According to DFT (r2SCAN), LiBe₂AsH₂ (P2₁/m) has a hole effective mass at 13° from the c axis of 0.47 m0, an effective mass of holes at 13° to the bc-plane normal of 1.5 m0 and a hole effective mass along [010] of 2.9 m0. At the r²SCAN+rVV10 level, K4BeBi2 (R-3m) shows a basal-plane hole effective mass of 2.9 m0 and a hole effective mass along [001] of 13 m0. At the DFT (r2SCAN) level, RbHPO₃F (P2₁/c) shows a hole effective mass along [010] of 14 m0, a hole effective mass at 18° from the c axis of 20 m0 and an effective mass of holes at 18° to the bc-plane normal of 38 m0. At the DFT (r2SCAN) level, La3NiSiS7 (P1) shows a hole effective mass at 4° from the c axis of 13 m0. According to r²SCAN+rVV10, SrAg₂GeSe₄ (I222) has a hole effective mass along the a axis of 0.27 m0, a hole effective mass along [010] of 0.30 m0 and a hole effective mass along [001] of 0.72 m0. According to DFT (r2SCAN), Cr3RhS6 (R-3) has a basal-plane hole effective mass of 1.2 m0 and a hole effective mass along [001] of 1.3 m0. According to r²SCAN+rVV10, HTeO₃ (Pna2₁) has a hole effective mass along [001] of 1.5 m0, a hole effective mass along [010] of 3.0 m0 and a hole effective mass along the a axis of 3.0 m0. According to r²SCAN+U, Ba₃YMo₂O₉ (C2/m) has a hole effective mass along [010] of 5.1 m0 and a hole effective mass along the a axis of 10 m0.